Computed values

Within r²SCAN, La8In3 (C2/m) is found to have a modulus of rigidity (G) of 19.7 GPa, a Young's modulus of 49.9 GPa, a Poisson ratio of 0.26, a mass per unit volume of 6.75 g/cc, a bulk modulus B of 34.1 GPa and an A^U of 0.87.